DFT results

monoclinic Sr2CaTeO6 in P21/c, No. 14 by r2SCAN+rVV10 → energy of the self-trapped electron level below the conduction band edge 2.36 eV, self-trapping energy EST for electrons 0.85 eV, self-trapping energy of a metal- or metalloid-centered electron polaron 0.85 eV